| Compound | Case | Theory | Mean surface energy γ of the equilibrium morphology (slabs relaxed by ML force field, not by DFT) [J/m²] | Area fraction of the dominant facet family in the Wulff shape (MLIP-relaxed slabs, no DFT relaxation) [%] | Flatness of the equilibrium crystal shape from slabs relaxed with a machine-learning potential rather than DFT | Wulff shape elongation (MLIP-relaxed slabs, no DFT relaxation) | Equilibrium morphology sphericity (slabs optimised by ML potential, not by DFT) | Area fraction of {001} facets in the Wulff shape (MLIP-relaxed slabs, no DFT relaxation) [%] |
|---|---|---|---|---|---|---|---|---|
| stannite HgCu2SiTe4 | face: (0 0 1) | a learned potential, on slabs that it relaxed and DFT didn't | 0.49 | 38 | 1.23 | 1 | 0.94 | 18 |